Formula  Symmetry  System  expt.  Method  Remark  Average electron effective mass [m0]
zinc-blende GaP  F-43m  -1.5% biaxial strain in the (001) plane  unstrained GaP (zincblende, F-43m): electron mass = 0.35 m_e (X minimum)  PBE+rVV10L  -  0.32
MgCd2TeO6  R3, rhombohedral  -  -  r2SCAN  -  0.27
antifluorite Rb2Te  Fm-3m  -  -  WC  -  0.30
Li2CN2  I4/mmm  +3% biaxial strain in the (001) plane, other dimensions held  -  r2SCAN  -  0.75
YCuS2  P2_12_12_1, orthorhombic  -  -  r2SCAN  -  0.63
PtS  P4_2/mmc, tetragonal  -2.25% strain along [001], no Poisson relaxation  -  LDA  doubtful  0.31
KLuZnPo3  Cmcm, orthorhombic  -  -  r2SCAN+rVV10  -  0.24
CaBi2O4  I4/mmm, tetragonal  -  -  r2SCAN  -  0.30
HfPtSi  F-43m, cubic  -  -  PBEsol  -  1.05
ScPb2NbO6  Amm2, orthorhombic  -  -  PBE  doubtful  0.39
Ba3Ti2SnO9  P4/mmm, tetragonal  P = 8 GPa  -  r2SCAN  -  0.68
Cd3TeO6  R-3, rhombohedral  -  -  r2SCAN+rVV10  -  0.25
ordered Mg0.25Cd0.75Te  P-43m, cubic  -  -  PBEsol  -  0.09
rock-salt SrTe  -  biaxially strained by +1.6% in the (001) plane, cell otherwise fixed  -  LDA (VWN)  doubtful  0.35
SrH2GeO4  I-42d, tetragonal  -  -  vdW-DF-cx  -  0.42
La2ScAlO6  I4/m, tetragonal  +1.6% (001) biaxial strain  -  PBE  -  0.73
half-Heusler YNiSb  -  -  -  r2SCAN+rVV10  -  0.68
cristobalite-type BPO4  I-4, tetragonal  +1% (001) biaxial strain  -  optB86b-vdW  -  0.58
Na2Te  Fm-3m  -  -  PBEsol  -  0.21
SnS2  Pmmn, orthorhombic  -  -  r2SCAN  -  1.10
GdFeO3-type BaZrS3  -  -  -  r2SCAN+rVV10  -  0.40
KTl4Se2I  I4/mcm, tetragonal  -  -  r2SCAN+rVV10  -  0.14
rock-salt CsF  -  -  -  PBE  -  0.43
GaAlP2  P-4m2  -  -  optB88-vdW  -  0.19
zinc-blende InP  -  P = 4 GPa  InP (F-43m) at ambient pressure: electron mass = 0.08 m_e (300 K)  SCAN  -  0.09
villiaumite (NaF)  -  P = 3 GPa  -  mBJ  -  0.70
Li3As  P6_3/mmc, hexagonal  constrained to the Li3P lattice  -  PBE  -  0.27
HgZn2Te3  I-4m2  -  -  r2SCAN  -  0.07
rock-salt SrS  Fm-3m, cubic  -1% uniaxial strain parallel to [001]  -  PBEsol  doubtful  0.40
CsRbAgInCl6  F-43m, cubic  -  -  revPBE  -  0.28
CsPbSnBr5  Fmmm, orthorhombic  -  -  PBE  doubtful  0.47
La3ScO4Cl4  I4mm, tetragonal  -  -  PBE  -  2.20